| compound | symmetry | case | functional | remark | surface electron affinity [eV] |
|---|---|---|---|---|---|
| cesium tribromocuprate(II) | I4/mmm | (1 0 0) slab, film thickness 14.6 Å | HSE06 hybrid DFT | - | 5.93 |
| BaSr2AlO4F | I4/mcm | (101) surface, ending in half a plane of O2F over Sr, O, BaAl, O, Sr, O2F and Sr, from the bulk band edges | HSE06 hybrid DFT | - | -0.16 |
| (1 0 0) rubidium metavanadate surface | Pbcm | Rb-terminated, with O beneath, from the bulk band edges | r2SCAN meta-GGA | - | 1.92 |
| CaMnP2O7 | P-1 | (110) surface, ending in 2 O over Mn, from the bulk band edges | r²SCAN+U | - | 2.19 |
| (1 1 0) O6ScY3 surface | Ia-3 | YO2-terminated, with Sc2O2 beneath, from the bulk band edges | HSE06 hybrid DFT | - | 1.03 |
| (1 1 0) O4SnTi surface | I41md | terminated by 2 O, with TiSn beneath, from the bulk band edges | r2SCAN meta-GGA | - | 5.68 |
| (1 0 0) C6H7BrN2O3Pb surface | P21/c | Br-terminated, with H beneath, from the bulk band edges | r²SCAN+rVV10 | - | 4.21 |
| (0 0 1) PbFCl-type FNdS surface | - | S-terminated, with Nd beneath, from the bulk band edges | HSE06 hybrid DFT | 4f levels left out | 4.90 |